Crystal, Functional, Net moment without 4f moments [μB per formula unit]
Ga-1212 (Sr₂PrCu₂GaO₇), r2SCAN+U, 0.00